We ran r2SCAN+rVV10 on Y8PTe4Se3 (R-3m) and found that its spectral reflectance R(λ) at 450 nm is 19 %, its spectral reflectance R(λ) at 550 nm is 30 %, its spectral reflectance R(λ) at 633 nm is 44 % and its spectral reflectance R(λ) at 650 nm is 47 %. When Pd2InSe3 (P-3m1) is calculated with r2SCAN meta-GGA, the imaginary part of the interband dielectric function at 3 eV is 10 and the imaginary part of the interband dielectric function at 5 eV is 5.9. When CoP3 skutterudite is calculated with r2SCAN meta-GGA, the imaginary part of the interband dielectric function at 3 eV is 22 and the imaginary part of the interband dielectric function at 5 eV is 17. We ran r2SCAN meta-GGA on LiH2PO4 (Pna21) and found that its shear modulus is 20.3 GPa, its Young's modulus (Y) is 50.8 GPa, its negative ratio of transverse to axial strain is 0.25, its ρ is 2.12 g/cm^3, its bulk modulus B is 33.7 GPa and its elastic anisotropy (universal index) is 0.26. Experiment gives it a density of 2.03 g/cm³. We ran r2SCAN+D3(BJ) on the point defect Sb_Se (site 3 of 4) in W3VSe8 (P-6m2) (1 of 24 replaced) (remark: doubtful: it includes the strain energy of another functional's geometry) and found that its energy of substitution is 2.3 eV. We ran r2SCAN meta-GGA on Sc6Ni2Si (Immm) and found that its Sc 3d electron count per atom (filled states) is 1.9, its Sc 3d-band center vs. E_F (occupied states) is -1.60 eV, its Ni 3d electron count per atom (filled states) is 8.8, its Ni 3d-band center vs. E_F (occupied states) is -2.44 eV, its Si 3p electron count per atom (filled states) is 3.4 and its Si 3p-band center vs. E_F (occupied states) is -2.77 eV. We ran r2SCAN meta-GGA on CaY2Mg (P4mm) and found that its reflectance trough wavelength is 630 nm and its dip reflectivity R_dip is 54 %. We ran r2SCAN meta-GGA on rhombohedral YOF (R-3m) and found that its energy above the convex hull is 0.0 meV atom⁻¹, its cohesive energy (E_coh) is 6.82 eV/atom and its ρ is 5.23 g/cm^3. Measurements on YOF (R-3m) find a density of 5.23 g/cm³ (rhombohedral, powder, X-ray density, X-ray diffraction). When Ti3SIBr6 (P3m1) is calculated with r2SCAN+U+rVV10, the magnitude of m_s(Ti) with SOC is 0.85 μB and the total m_s (with SOC) is 3.00 μB per formula unit. We ran GGA-PBEsol on Hg4SSe3 (R3m) and found that its formation energy is -0.2 eV/atom. When Nb8W (I4/mmm) is calculated with r2SCAN meta-GGA, the spectral reflectance R(λ) at 450 nm is 58 %, the spectral reflectance R(λ) at 550 nm is 55 %, the spectral reflectance R(λ) at 633 nm is 57 % and the spectral reflectance R(λ) at 650 nm is 57 %. We ran r2SCAN+U on Mg2NiWO6 (P21/c) and found that its m_e* at 28° from [101] is 2.7 m0, its electron effective mass along the b axis is 5.4 m0 and its m_e* at 9° from [10−1] is 7.6 m0. When Mn7F18 (P-1) is calculated with r2SCAN+U, the Mn 3d electron count per atom (filled states) is 4.9, the occupied Mn 3d band centre relative to the VBM is -3.55 eV, the F 2p electron count per atom (filled states) is 5.7 and the occupied F 2p band centre relative to the VBM is -4.77 eV. When SrZr5N7 (Cmcm) is calculated with r2SCAN meta-GGA, the bulk modulus B_0 is 195 GPa. When BaAuGa11 (C2/m) is calculated with r2SCAN meta-GGA, the worst-axis resistivity scaling figure of merit ρ_0 × λ is 16.0 ×10⁻¹⁶ Ω m². When SrMgNiGe2 (I-4m2) is calculated with r2SCAN meta-GGA, the absorption cross section per unit volume of a small sphere in water from 400 to 700 nm is 18 μm²/μm³ and the absorption cross section per unit volume of a small sphere in water from 700 to 1350 nm is 10 μm²/μm³. When RbFeVSe3 (P21/m) is calculated with r2SCAN meta-GGA, the average Bader charge of Rb is 0.81 e, the average Bader charge of Fe is 0.78 e, the average Bader charge of V is 1.40 e and the average Bader charge of Se is -1.00 e. When a (1 0 0)-oriented surface of LaRhPF (P4/nmm) (slab thickness = 5.8 Å) is calculated with r2SCAN+SOC, the density of states within about 0.2 eV of the Fermi energy is 0.512 states/eV per atom. We ran r2SCAN meta-GGA on the point defect La_Y (8-fold site) in Y3Pd2Ga (P4/mmm) (1 of 12 replaced) and found that its energy of substitution is 0.4 eV. When BaHfS3 (Pnma) is calculated with r2SCAN meta-GGA, the formation energy is -2.1 eV/atom. We ran PBEsol with spin–orbit coupling on LaAuSb2 (P4/nmm) and found that its ρ (I ∥ a) at 300 K is 30 μΩ·cm and its resistivity parallel to c at 300 K is 140 μΩ·cm. We ran HSE06 hybrid DFT on NbWMn4 (P-3m1) (under biaxial strain of +3% in the (0001) plane, other dimensions fixed) and found that its computed band gap is 0.0 eV. When tetragonal ZnGa2Se4(100) on a cubic FeS2(100) substrate is calculated with r2SCAN+rVV10, the work of separation is 0.56 J/m^2, the shortest film–substrate distance is 2.39 angstrom and the dipole potential step across the interface is 0.26 eV. We ran r2SCAN+U+rVV10 on Cs3Mo2Br9 (P63/mmc) (calculated at 300 K) and found that its frequency at 50% cumulative lattice thermal conductivity for 100 nm grains is 26 cm-1 and its frequency at 90% cumulative lattice thermal conductivity for 100 nm grains is 66 cm-1.